Simulation summary

Compound & Symmetry & Method & Remark & Result \\
\hline
PtMgAsO6 & No. 163 & r2SCAN & may be too low, without LO-TO splitting & highest phonon frequency ω$_{max}$ 714 cm^-1 \\
CrAuSe$_{4}$ & P2/m & r2SCAN & may be too low, without LO-TO splitting & highest phonon frequency ω$_{max}$ 277 cm^-1 \\
LaAuSb & P63/mmc & r2SCAN+rVV10 & may be too low, without LO-TO splitting & highest phonon frequency ω$_{max}$ 155 cm^-1 \\
FeRbS$_{2}$ & C2/c & r2SCAN+rVV10 & - & highest phonon frequency ω$_{max}$ 399 cm^-1; highest zone-centre LO frequency 398 cm^-1; phonon band centre 185 cm^-1; θ$_{D}$ (from mean phonon frequency) 356 K; largest gap in the phonon spectrum 50 cm^-1; ZPVE 34.5 meV/atom \\
Ba$_{2}$YB$_{2}$O$_{6}$Cl & P2$_{1}$/m & r2SCAN & - & highest phonon frequency ω$_{max}$ 1422 cm^-1; highest zone-centre LO frequency 1399 cm^-1; phonon band centre 422 cm^-1; θ$_{D}$ (from mean phonon frequency) 810 K; largest gap in the phonon spectrum 214 cm^-1; ZPVE 78.5 meV/atom \\
CoNbP & Pnma & r2SCAN & - & highest phonon frequency ω$_{max}$ 421 cm^-1; phonon band centre 254 cm^-1; θ$_{D}$ (from mean phonon frequency) 487 K; largest gap in the phonon spectrum 79 cm^-1; ZPVE 47.2 meV/atom; specific heat c$_{v}$ at 298 K 0.357 J g⁻¹ K⁻¹ \\
Mn$_{4}$CoO$_{8}$ & C2/m & r2SCAN+U & may be too low, without LO-TO splitting & highest phonon frequency ω$_{max}$ 658 cm^-1 \\
ordered Cd$_{0.5}$Zn$_{0.5}$Te & Cm & r2SCAN+rVV10 & - & highest phonon frequency ω$_{max}$ 196 cm^-1; highest zone-centre LO frequency 196 cm^-1; phonon band centre 114 cm^-1; θ$_{D}$ (from mean phonon frequency) 219 K; largest gap in the phonon spectrum 0 cm^-1; ZPVE 21.2 meV/atom \\
CeMnAs$_{2}$O$_{8}$ & I-4m2 & r2SCAN+U & - & highest phonon frequency ω$_{max}$ 920 cm^-1; phonon band centre 367 cm^-1; θ$_{D}$ (from mean phonon frequency) 704 K; largest gap in the phonon spectrum 255 cm^-1; ZPVE 68.3 meV/atom; specific heat c$_{v}$ at 298 K 0.477 J g⁻¹ K⁻¹ \\
BaFeN2 & C2/c & r2SCAN & may be too low, without LO-TO splitting & highest phonon frequency ω$_{max}$ 729 cm^-1 \\
BaNd2NiO5 & Immm & r2SCAN+U & - & highest phonon frequency ω$_{max}$ 723 cm^-1; highest zone-centre LO frequency 723 cm^-1; phonon band centre 265 cm^-1; θ$_{D}$ (from mean phonon frequency) 508 K; largest gap in the phonon spectrum 123 cm^-1; ZPVE 49.3 meV/atom \\
AgPSe$_{3}$ & C2/m & r2SCAN+rVV10 & - & highest phonon frequency ω$_{max}$ 474 cm^-1; phonon band centre 163 cm^-1; θ$_{D}$ (from mean phonon frequency) 313 K; largest gap in the phonon spectrum 70 cm^-1; ZPVE 30.3 meV/atom; specific heat c$_{v}$ at 298 K 0.307 J g⁻¹ K⁻¹ \\
orthorhombic SmF$_{3}$ & - & r2SCAN & - & highest phonon frequency ω$_{max}$ 496 cm^-1; phonon band centre 258 cm^-1; θ$_{D}$ (from mean phonon frequency) 494 K; largest gap in the phonon spectrum 0 cm^-1; ZPVE 47.9 meV/atom; specific heat c$_{v}$ at 298 K 0.417 J g⁻¹ K⁻¹ \\
Co4MnS8 & C2/m & r2SCAN & - & highest phonon frequency ω$_{max}$ 372 cm^-1; phonon band centre 251 cm^-1; θ$_{D}$ (from mean phonon frequency) 482 K; largest gap in the phonon spectrum 0 cm^-1; ZPVE 46.8 meV/atom; specific heat c$_{v}$ at 298 K 0.519 J g⁻¹ K⁻¹ \\
CaAg2F8 & P4/mcc & r2SCAN & - & highest phonon frequency ω$_{max}$ 635 cm^-1; phonon band centre 269 cm^-1; θ$_{D}$ (from mean phonon frequency) 516 K; largest gap in the phonon spectrum 135 cm^-1; ZPVE 50.0 meV/atom; specific heat c$_{v}$ at 298 K 0.567 J g⁻¹ K⁻¹ \\
CuRbBr$_{3}$ & I4/mmm & r2SCAN+rVV10 & may be too low, without LO-TO splitting & highest phonon frequency ω$_{max}$ 269 cm^-1 \\